First-principles data

r2SCAN predicts that Hf5N4 [R-3m] has an energy above hull of 65 meV/atom, a cohesive energy of 7.34 eV/atom, a states at Fermi level of 0.46 per eV per atom, an unenhanced Sommerfeld coefficient of 9.81 mJ/(mol K²), a density of 13.61 g/cm³ and a formation energy with spin-orbit coupling of -1.677 eV/atom. PBEsol+DMFT predicts that BaRuP(101) [P4/nmm] (11.2 Å thin film) has an electronic heat capacity coefficient γ of 8.997 mJ/(mol K²). r2SCAN predicts that Sc5Pt3 [P4/ncc] has an energy above hull of 22 meV/atom, a cohesive energy of 5.74 eV/atom, a states at Fermi level of 0.81 per eV per atom, an unenhanced Sommerfeld coefficient of 15.20 mJ/(mol K²), a density of 8.43 g/cm³ and a formation energy with spin-orbit coupling of -1.088 eV/atom. r²SCAN, harmonic predicts that PbBi2MgO8 [P-1] has a ratio of the lowest phonon gap's upper edge to its lower (1 if there is no gap) by r2SCAN of 1.06, a zero-point energy by r2SCAN of 61.0 meV per atom and a vibrational entropy at 298 K by r2SCAN of 260 J/(mol K). As measured, HgTe (zinc blende, F-43m) has a heat capacity of 54.81 J/(mol K) (300 K). r²SCAN+rVV10 gives HgTe [P3221] an isochoric heat capacity (50 K) of 32.8 J/(mol K), an isochoric heat capacity (100 K) of 43.4 J/(mol K), an isochoric heat capacity (200 K) of 48.0 J/(mol K), an isochoric heat capacity (298 K) of 49.0 J/(mol K), an isochoric heat capacity (600 K) of 49.6 J/(mol K) and an isochoric heat capacity (1000 K) of 49.8 J/(mol K). r2SCAN gives V6AlAs [Pm-3] an energy above hull of 50 meV/atom, a cohesive energy of 4.66 eV/atom, a states at Fermi level of 1.24 per eV per atom, an unenhanced Sommerfeld coefficient of 23.36 mJ/(mol K²) and a density of 6.33 g/cm³. r2SCAN predicts that Sc3PtAg2 [P4/mmm] has an energy above hull of 44 meV/atom, a cohesive energy of 4.54 eV/atom, a states at Fermi level of 0.65 per eV per atom, an unenhanced Sommerfeld coefficient of 9.18 mJ/(mol K²), a density of 7.89 g/cm³ and a formation energy with spin-orbit coupling of -0.622 eV/atom. r2SCAN gives Pd3Te2Se6 [R-3] an energy above hull of 64 meV/atom, a cohesive energy of 3.12 eV/atom, a states at Fermi level of 0.58 per eV per atom, an unenhanced Sommerfeld coefficient of 15.0 mJ/(mol K²), a density of 6.75 g/cm³ and a formation energy with spin-orbit coupling of -0.202 eV/atom. r²SCAN+rVV10 gives Cs2CrCl4 [I4/mmm] an energy above hull of 9 meV/atom, a cohesive energy of 3.53 eV/atom, a states at Fermi level of 0.12 per eV per atom, an unenhanced Sommerfeld coefficient of 1.89 mJ/(mol K²) and a density of 3.59 g/cm³. r²SCAN, harmonic predicts that V6CoNi [Pm-3] has a ratio of the lowest phonon gap's upper edge to its lower (1 if there is no gap) by r2SCAN of 1, a zero-point energy by r2SCAN of 41.6 meV per atom and a vibrational entropy at 298 K by r2SCAN of 202.4 J/(mol K). r2SCAN predicts that Dy2Pt9Ge3 [C2/c] (remark: 4f levels left out) has an energy above hull of 12 meV/atom, a states at Fermi level of 0.33 per eV per atom, an unenhanced Sommerfeld coefficient of 11.1 mJ/(mol K²), a density of 16.31 g/cm³ and a formation energy with spin-orbit coupling of -0.807 eV/atom. PBEsol+DMFT predicts that La3CoGa3Ge2(10-10) [P-62m] (12.4 Å thin film) has an electronic heat capacity coefficient γ of 15.264 mJ/(mol K²).